According to DFT (r2SCAN), Dy₂Ni₃B₆ (space group #65) has a product of resistivity and electron mean free path along the least favourable axis of 24.7 ×10⁻¹⁶ Ω m² and a transport spin polarization P_t of 8 %. At the r²SCAN+U level, FeIn2TeO8 (space group Cmmm) shows a product of resistivity and electron mean free path along the least favourable axis of 389 ×10⁻¹⁶ Ω m². According to DFT (r2SCAN), BaPd5Si3 (space group Cmcm) has a product of resistivity and electron mean free path along the least favourable axis of 29.2 ×10⁻¹⁶ Ω m². At the DFT (r2SCAN) level, NaRh₂(P₂O₇)₂ (space group #2) shows a product of resistivity and electron mean free path along the least favourable axis of 177 ×10⁻¹⁶ Ω m² and a transport spin polarization P_t of -100 %. At the DFT (r2SCAN) level, Sc₃PtAl₃Sn₂ (space group #189) shows a product of resistivity and electron mean free path along the least favourable axis of 27.4 ×10⁻¹⁶ Ω m². At the DFT (r2SCAN) level, Co₂NiPt (space group #119) shows a product of resistivity and electron mean free path along the least favourable axis of 8.15 ×10⁻¹⁶ Ω m² and a transport spin polarization P_t of 35 %. According to DFT (r2SCAN), La₂Rh₄Ga₃ (space group #64) has a product of resistivity and electron mean free path along the least favourable axis of 32.4 ×10⁻¹⁶ Ω m². According to DFT (r2SCAN), HfZrAs (space group Pnma) has a product of resistivity and electron mean free path along the least favourable axis of 27.9 ×10⁻¹⁶ Ω m². According to DFT (r2SCAN), TiTaNb₂ (space group #123) has a product of resistivity and electron mean free path along the least favourable axis of 6.72 ×10⁻¹⁶ Ω m². According to DFT (r2SCAN), Ho₃Pt₄ (space group #148) has a product of resistivity and electron mean free path along the least favourable axis of 29.2 ×10⁻¹⁶ Ω m². At the DFT (r2SCAN) level, LaPdSiN (space group #129) shows a product of resistivity and electron mean free path along the least favourable axis of 21.4 ×10⁻¹⁶ Ω m². According to r²SCAN+rVV10, Ba₃AuBi₃ (space group #44) has a product of resistivity and electron mean free path along the least favourable axis of 672 ×10⁻¹⁶ Ω m².